When orthorhombic Sn$_{3}$O$_{2}$F$_{2}$ (space group Pnma, orthorhombic) is calculated with r2SCAN+rVV10, the mean Bader basin volume (Sn) is 26.5 Å³, the mean Bader basin volume (O) is 13.0 Å³ and the mean Bader basin volume (F) is 17.0 Å³.